Calculated properties

According to r2SCAN, AlSnO3 (P-31m, trigonal) has a theoretical tensile strength along c of 11.26 GPa.